Calculated properties

C21H15NO8 in P1, triclinic | r²SCAN+rVV10 | average C Bader charge 0.37 e | average H Bader charge 0.24 e | average O Bader charge -1.25 e | average N Bader charge -1.38 e
GaAl5P2As4 in P3m1 | v2-sregTM | theoretical largest gap near E_F 1.452 eV | theoretical energy gap between occupied and unoccupied states 1.452 eV